Calculated properties

Formula, Space group, Theory, Remark, Result
cubic Sc₂AgTl, Fm3̄m, r²SCAN+rVV10, -, density 7.90 g/cm3; decomposition energy (negative if stable) 9 meV per atom; cohesive energy Ec 3.84 eV/atom; DOS at the Fermi level 0.74 per eV per atom
tetragonal LuGa₃, I4/mmm, r2SCAN, -, density 8.61 g/cm3; cohesive energy Ec 3.62 eV/atom; DOS at the Fermi level 0.406 per eV per atom
SrPdAuIn2, P4/nmm, r2SCAN, -, density 8.50 g/cm3
rhombohedral BeCd₆Se₇, R3, r2SCAN, -, density 5.469 g/cm3; ⟨dNN⟩ 2.509 Å; a-axis lattice constant 11.19 Å; lattice parameter c 10.39 Å; mean first-shell distance at the Se site 2.551 Å
trigonal Pr₂RuI₂, P3̄m1, r²SCAN+rVV10, -, density 6.24 g/cm3; decomposition energy (negative if stable) 225 meV per atom; DOS at the Fermi level 0.10 per eV per atom
hexagonal Sc₇Ti₂TaN₁₀, P6₃/mmc, r2SCAN, -, density 5.64 g/cm3; decomposition energy (negative if stable) 7 meV per atom; cohesive energy Ec 6.73 eV/atom; DOS at the Fermi level 0.14 per eV per atom
"Fe–Ti–B–P glass (61 at.% Fe, 9 at.% Ti, 7 at.% B and 23 at.% P)", -, r2SCAN, a learned potential made the glass, density 6.511 g/cm3; energy of formation ΔEf -0.239 eV/atom
amorphous HfSiOx (Hf:Si = 55:45), -, r²SCAN+rVV10, a learned potential made the glass, density 5.91 g/cm3